Simulation summary

Q: What does r2SCAN+U give for AlNbVO6 in P42nm?
A: The VB1–VB2 splitting in the spin channel of the VBM is 0.50 eV.

Q: What does r2SCAN+U give for MnLi<sub>5</sub>O<sub>4</sub> in P-1?
A: The VB1–VB2 splitting in the spin channel of the VBM is 0.14 eV.

Task: estimate the r2SCAN+rVV10 result for NpLiKSe<sub>3</sub> in P2<sub>1</sub>/m.
Answer: VB1–VB2 splitting in the spin channel of the VBM 0.05 eV

Task: estimate the r2SCAN+U result for Mn<sub>2</sub>KO<sub>4</sub> in P-1.
Answer: VB1–VB2 splitting in the spin channel of the VBM 1.47 eV

Q: What does r2SCAN give for GaCuCsF<sub>6</sub> in Imma?
A: The VB1–VB2 splitting in the spin channel of the VBM is 0.66 eV.

Q: What does r2SCAN+U give for Co<sub>3</sub>Li<sub>5</sub>O<sub>8</sub> in C2/m?
A: The VB1–VB2 splitting in the spin channel of the VBM is 0.18 eV.

Q: What does r2SCAN give for V<sub>4</sub>HfS<sub>8</sub> in P6<sub>3</sub>/mmc?
A: The VB1–VB2 splitting in the spin channel of the VBM is 0.00 eV.

Task: estimate the r2SCAN result for CuSiF6 in P-1.
Answer: VB1–VB2 splitting in the spin channel of the VBM 0.87 eV and absolute energy difference between the majority- and minority-spin VBMs 0.85 eV

Task: estimate the r2SCAN result for PuRb<sub>3</sub>O<sub>4</sub> in P2/c.
Answer: VB1–VB2 splitting in the spin channel of the VBM 0.05 eV

Q: What does r2SCAN+U give for Ni<sub>2</sub>ZnF<sub>6</sub> in P4<sub>2</sub>/mnm?
A: The VB1–VB2 splitting in the spin channel of the VBM is 0.02 eV.

Q: What does r2SCAN+U+rVV10 give for VCa<sub>3</sub>Cl<sub>8</sub> in R-3m?
A: The VB1–VB2 splitting in the spin channel of the VBM is 0.03 eV.

Task: estimate the r2SCAN+rVV10 result for NpPm<sub>2</sub>Rb<sub>2</sub>S<sub>6</sub> in C2/m.
Answer: VB1–VB2 splitting in the spin channel of the VBM 0.02 eV

Q: What does r2SCAN+U give for RuNiLaBaO<sub>6</sub> in I-4?
A: The VB1–VB2 splitting in the spin channel of the VBM is 0.01 eV.

Task: estimate the r2SCAN+U result for CaFe4O6 in Cmcm.
Answer: VB1–VB2 splitting in the spin channel of the VBM 0.00 eV

Task: estimate the r2SCAN result for LaUO<sub>2</sub>CN<sub>2</sub> in Cm.
Answer: VB1–VB2 splitting in the spin channel of the VBM 0.01 eV

Q: What does r2SCAN+rVV10 give for LiSrGdSe3 in C2/m?
A: The VB1–VB2 splitting in the spin channel of the VBM is 0.13 eV.

Task: estimate the r2SCAN+rVV10 result for Rb2Li2PuSe4 in C2/m.
Answer: VB1–VB2 splitting in the spin channel of the VBM 0.12 eV

Task: estimate the r2SCAN+rVV10 result for TaC10N2H10Cl4 in C2/m.
Answer: VB1–VB2 splitting in the spin channel of the VBM 2.08 eV

Q: What does r2SCAN+rVV10 give for NpPdBr<sub>6</sub> in C2/m?
A: The VB1–VB2 splitting in the spin channel of the VBM is 0.02 eV.

Task: estimate the r2SCAN+U result for FeLiGeO<sub>4</sub> in Imma.
Answer: VB1–VB2 splitting in the spin channel of the VBM 0.18 eV

Q: What does r2SCAN+U give for NbNiBiO<sub>5</sub> in P-1?
A: The VB1–VB2 splitting in the spin channel of the VBM is 0.07 eV.

Q: What does r2SCAN+U give for rhombohedral Cl6Li2MnSn in #146?
A: The VB1–VB2 splitting in the spin channel of the VBM is 0.09 eV.

Q: What does r2SCAN+U give for Li<sub>2</sub>CoMnP<sub>2</sub>O<sub>8</sub> in P2<sub>1</sub>/m?
A: The VB1–VB2 splitting in the spin channel of the VBM is 0.05 eV.

Q: What does r2SCAN give for SmPuN2Br in P21/m?
A: The VB1–VB2 splitting in the spin channel of the VBM is 0.00 eV.

Task: estimate the r2SCAN result for AuNa<sub>6</sub>F<sub>12</sub> in P-1.
Answer: VB1–VB2 splitting in the spin channel of the VBM 0.07 eV and absolute energy difference between the majority- and minority-spin VBMs 0.04 eV

Q: What does r2SCAN+rVV10 give for C<sub>8</sub>H<sub>10</sub>FeN<sub>4</sub>O<sub>6</sub>S<sub>2</sub> in P-1?
A: The VB1–VB2 splitting in the spin channel of the VBM is 1.42 eV and the absolute energy difference between the majority- and minority-spin VBMs is 1.15 eV.

Q: What does r2SCAN give for CuP<sub>3</sub>O<sub>9</sub> in P2<sub>1</sub>2<sub>1</sub>2<sub>1</sub>?
A: The VB1–VB2 splitting in the spin channel of the VBM is 0.00 eV and the absolute energy difference between the majority- and minority-spin VBMs is 0.06 eV.

Task: estimate the r2SCAN+U result for Hf<sub>2</sub>AlFeCa<sub>3</sub>SiO<sub>12</sub> in I-42d.
Answer: VB1–VB2 splitting in the spin channel of the VBM 0.01 eV

Task: estimate the r2SCAN+U result for Mg2WMoO6 in P1.
Answer: VB1–VB2 splitting in the spin channel of the VBM 0.57 eV

Task: estimate the r2SCAN result for BiCa<sub>2</sub>O<sub>4</sub> in Fd-3m.
Answer: VB1–VB2 splitting in the spin channel of the VBM 0.00 eV

Q: What does r2SCAN+U give for CrAcSbO<sub>6</sub> in Cc?
A: The VB1–VB2 splitting in the spin channel of the VBM is 0.00 eV.

Task: estimate the r2SCAN+U result for BaFeB<sub>2</sub>O<sub>6</sub> in P-1.
Answer: VB1–VB2 splitting in the spin channel of the VBM 0.11 eV